Simulation summary

We ran r2SCAN+rVV10 on 1L-WSi2N4 contacted by copper (111) and found that its unrelaxed work of separation is 0.429 J/m², its spacing is 3.20 Å, its work function of the contact is 4.953 eV and its change of vacuum level on adding the sheet is -0.842 eV.
We ran DFT (r2SCAN) on copper titanium sulfide (CuTi3S6) (R-3) and found that its unscreened plasma energy of free electrons is 2.37 eV, its least unscreened plasma energy over polarisations is 1.46 eV, its lowest plasmon is 20.62 eV, its sunlight absorbed by an opaque piece is 62 %, its daylight through a 10 nm film is 42 % and its width of hyperbolic range is 0.05 eV.
We ran PET-OMat-S (machine-learned potential) on intermetallic Ti2TaSn (P4/mmm) and found that its bulk modulus is 127 GPa.
We ran DFT (r2SCAN) on yttrium scandium indium nitride (YSc2InN4) (Pmmm) ((010) plane strained biaxially by +1.5%) and found that its lattice constant a is 3.345 Å, its lattice constant b is 4.652 Å, its lattice constant c is 6.616 Å, its density is 5.638 g/cm³, its mean distance to the nearest neighbour is 2.326 Å and its shortest distance from Y to its first shell of neighbours is 2.326 Å.